Compound & Symmetry & Functional & ⟨q_Bader⟩(Ba) [e] & ⟨q_Bader⟩(Cu) [e] & ⟨q_Bader⟩(As) [e] & ⟨q_Bader⟩(O) [e] \\
\hline
Ba2CuAs2O8 & C2/m & r2SCAN+U & 1.68 & 1.24 & 2.77 & -1.27 \\